Computed values

[r2SCAN] HfZrO4 (Pc), Al on Hf's site next to La on Hf's site, an ordered alloy (remark: the host may rearrange around Al_Hf–La_Hf(+2); the host may rearrange around Al_Hf(+1); the host may rearrange around La_Hf(+1)): pairing energy (isolated defects minus complex) for (Al_Hf-La_Hf)⁺² formed from Al_Hf⁺¹ + La_Hf⁺¹ = 0.87 eV
[PBE0] m-HfO₂, complex formed by nitrogen incorporated on the oxygen sublattice and the fluorine interstitial (N_O–Fᵢ) (remark: N_O–F_i(+4) can rearrange into a lower defect; the host may rearrange around N_O–F_i(+4); N_O–F_i can rearrange into a lower defect; the host may rearrange around F_i(0); F_i can rearrange into a lower defect): pairing energy (isolated defects minus complex) for (N_O-Fᵢ)⁺⁴ formed from N_O⁺⁴ + Fᵢ⁰ = 2.06 eV
[PBE0] β-Si₃N₄, complex formed by phosphorus incorporated on the silicon sublattice and titanium incorporated on the silicon sublattice (P_Si–Ti_Si): pairing energy (isolated defects minus complex) for (P_Si-Ti_Si)⁺¹ formed from P_Si⁺¹ + Ti_Si⁰ = 0.18 eV, pairing energy (isolated defects minus complex) for (P_Si-Ti_Si)⁰ formed from P_Si⁺¹ + Ti_Si⁻¹ = 0.94 eV, pairing energy (isolated defects minus complex) for (P_Si-Ti_Si)⁻² formed from P_Si⁻¹ + Ti_Si⁻¹ = 0.20 eV
[HSE06] InGaZnO4 (P2/m), Hf on In's site next to interstitial F, an ordered alloy (remark: Hf_In–F_i can rearrange into a lower defect; F_i can rearrange into a lower defect): pairing energy (isolated defects minus complex) for E_F at midgap = 0.34 eV, pairing energy (isolated defects minus complex) for E_F at the CBM = 0.34 eV, pairing energy (isolated defects minus complex) for neutral pair from neutral constituents = 2.42 eV